Computed values

Compound	Space group	Theory	Lowest optical phonon at the zone centre (negative if imaginary) [cm⁻¹]
LuScIn2N4	Cmmm	GGA-PBEsol	97.75
SrCuF4	I4/mcm, #140	HSEsol	79.01